Crystal	Space group	System	Theory	Remark	Result
monoclinic La$_2$GaN$_3$	C2/c, monoclinic	N vacancy, site 4e at 0 0.6 0.25	HSE06 hybrid DFT	further charges may be stable	transition level above valence band (+3/+1) 0.93 eV; transition level below conduction band (+3/+1) 1.69 eV; transition level above valence band (+1/0) 2.34 eV; transition level below conduction band (+1/0) 0.28 eV
gallium arsenide (GaAs)	-	Mo interstitial	r2SCAN with HSE06 band edges	-	transition level above valence band (+2/+1) 0.31 eV; transition level below conduction band (+2/+1) 1.04 eV; transition level above valence band (+1/0) 0.78 eV; transition level below conduction band (+1/0) 0.57 eV
CdBeS2	Pna21	Li on Be's site	r2SCAN with HSE06 band edges	-	transition level above valence band (0/-1) 0.66 eV; transition level below conduction band (0/-1) 2.93 eV
monoclinic Hg$_2$PBrCl	C2/m, monoclinic	Br vacancy	HSE06 hybrid DFT	-	transition level above valence band (+1/-1) 2.00 eV; transition level below conduction band (+1/-1) 0.14 eV